HSE12s run on AuNi2MgN (space group No. 123) finished: theoretical band gap = 0.00 eV
r²SCAN run on Ga8AuY2 (space group No. 123) finished: theoretical band gap = 0.00 eV
rMGGAC run on RhCaO6Cl (space group No. 149) finished: theoretical band gap = 1.37 eV
HISS run on Y2NiZn (space group Amm2) finished: theoretical band gap = 0.00 eV
HSE run on Ni4YAs (space group No. 65) finished: theoretical band gap = 0.00 eV
r2SCAN+rVV10 run on C16H12CoN6S2 (space group C2/c) finished: theoretical band gap = 1.23 eV
HSE run on NaSr2BiS4 (space group Imma) finished: theoretical band gap = 2.63 eV
r²SCAN run on Ga4Pt5La2 (space group No. 69) finished: theoretical band gap = 0.00 eV